Computed values

Compound	Symmetry	System	Theory	Result
CrZn$_2$Tl$_2$Se$_4$	C2/m	-	r²SCAN+rVV10	electron effective mass 0.50 m_e
IrAc$_2$LiO$_6$	P2$_1$/c	-	r²SCAN	plasma frequency 0.36 eV; RMS Fermi velocity 0.76 ×10⁵ m/s; figure of merit ρ$_{0λ}$ 314 ×10⁻¹⁶ Ω m²; smallest intraband plasma frequency 0.30 eV; maximum Drude plasma frequency 0.40 eV; product of bulk resistivity and mean free path (ρ$_{0λ}$) along the optimal axis 251 ×10⁻¹⁶ Ω m²
AcGdO$_3$	Pnma	-	r²SCAN	electron occupation of the 5f subshell per actinium atom 0.4; normalized first moment of the occupied Ac 5f projected density of states about the VBM -1.29 eV; electron occupation of the 2p subshell per oxygen atom 4.8; normalized first moment of the occupied O 2p projected density of states about the VBM -1.37 eV
Cu$_2$SrP$_4$	I4/mmm	-	r²SCAN	principal EFG component V$_{zz}$ at the Sr site -4.27 ×10²¹ V/m²; quadrupole asymmetry parameter for strontium 0.00; absolute value of eQV_zz/h at the strontium nucleus 31.5 MHz; Sr NQR frequency ν$_{NQR}$ (highest line) 5.25 MHz; principal EFG component V$_{zz}$ at the Cu site 1.57 ×10²¹ V/m²; quadrupole asymmetry parameter for copper 0.00
Ti3CrRu8GaGe3	Pm-3m	-	r²SCAN	enthalpy of formation -0.6 eV per atom
Cr5Co	Cmmm	on the lattice of V5Co	GGA-PBEsol	electronic density of states near the Fermi level (within about 0.2 eV) 1.023 states/eV per atom; spin polarisation near the Fermi level 22.83 %; largest single-site spin moment (m$_{max}$) 1.353 Bohr magnetons
ordered HgIn$_{0.5}$Al$_{0.5}$Cl$_2$	Cm	-	r²SCAN+rVV10	hole mass 2° off the a-axis 0.081 m_e; b-axis hole effective mass 0.27 m_e; hole effective mass at 2° from the normal to the ab plane 5.9 m_e
Hf3Zn2Ga2	Immm	-	r²SCAN	resistivity–mean free path product along the worst axis 28.0 ×10⁻¹⁶ Ω m²